Simulation summary

At the r²SCAN level, PbNpBO6 (space group C2, no. 5) shows a distance to the convex hull of 126 meV atom⁻¹, a crystal binding energy relative to isolated atoms of 5.65 eV per atom, a calculated density of 7.55 g/cm^3 and a formation energy per atom including spin-orbit coupling of -2.261 eV per atom.

According to r²SCAN, Sc3Hf4ZrN8 (space group R-3m, no. 166) has a principal component of the electric field gradient at the scandium site of -0.13 ×10²¹ V/m², an EFG asymmetry (Sc) of 0.57, a magnitude of CQ(Sc) of 0.693 MHz, a maximum scandium nuclear quadrupole resonance (NQR) frequency of 0.143 MHz, a principal component of the electric field gradient at the zirconium site of 0.04 ×10²¹ V/m² and an EFG asymmetry (Zr) of 0.00.

According to PBEsol, a (010) slab of Sc3AlN4 (space group Pmmn, no. 59) (11.1 Å thick layer) has a surface EA of 3.46 eV.

At the r²SCAN+rVV10 level, TaNb2Se6 (space group C2/m, no. 12) shows a net spin moment of 0.00 μ_B/atom.

At the r²SCAN level, FeNi3Pt (space group P-1, no. 2) shows a DOS at EF with SOC of 0.83 per eV per atom and a SOC-corrected cohesive energy of 4.82 eV per atom.

At the r²SCAN level, Mg2Cu (space group I4/mcm, no. 140) shows a real relative permittivity (n² − k²) at 633 nm of -25 and an imaginary part of the dielectric function at 633 nm of 9.8.

According to r²SCAN, Ba2IrAl2 (space group R-3m, no. 166) has an EFG asymmetry (Ba) of 0.00, a principal component of the electric field gradient at the aluminum site of 4.30 ×10²¹ V/m² and an EFG asymmetry (Al) of 0.00.

According to DD-RSH-CAM, Al_Si in 8H-carborundum (2b position, fractional coordinates 1/3, 2/3, 0.75) (remark: further charges may be stable) has a zero-phonon line energy E_ZPL for capture of an electron by the defect with charge 0 of 2.16 eV, a Franck–Condon shift for electron capture at charge 0 of 0.35 eV, a mean energy of the phonons coupled to electron capture by a center of charge 0 of 89 meV, a Huang–Rhys factor (lower bound) for electron capture in the 0 charge state of 3.9, a classical electron capture barrier ΔEb (initial charge 0) of 2.34 eV and an Eem (radiative e⁻ capture, initial charge 0) of 1.81 eV.